Computed values

formula  space group  theory  result
monoclinic InCdHgLiS₄  P2/m, No. 10  HSE06+D3  volume of the unit cell (16 atoms) 361.1 Å³; volume per atom 22.57 Å³
hexagonal Zn₂ScSe₃F  P6̄m2, No. 187  PET-MAD-S 1.6 (machine-learned potential)  unit cell volume 123.4 Å³; number of formula units Z 1